| Compound | System | Functional | Remark | Result |
|---|---|---|---|---|
| β-Ga2O3 | substitutional Si on the Ga site complexed with the O vacancy | HSE06 | - | total magnetic moment in charge state +1 0 μ_B |
| zinc-blende Si0.5Ge0.5 | substitutional As on the Si site complexed with the Si vacancy, ordered alloy | HSE06 | As_Si–v_Si(0) can rearrange into a lower defect; another spin is within 0.1 eV | total magnetic moment in charge state 0 1 μ_B |